Ca in Ga<sub>21</sub>In<sub>15</sub>N<sub>36</sub> (700 nm thick, doping 1E17 cm-3)
functional: VASP (PBE+U)
trap level above the valence band edge: 0.4558 eV
open-circuit voltage: 1.49 V

Mg in Al12Ga24N36
functional: HSE06 with charge correction, and PBE+U band edges corrected to HSE06
trap level above the valence band edge: 0.3995 eV